r²SCAN+rVV10 gives Zr2N2Te in P-3m1 a total spin moment of 0.00 μB per formula unit.

r2SCAN gives Fe4MgZr in F-43m a magnetic moment of 7.97 μB per formula unit.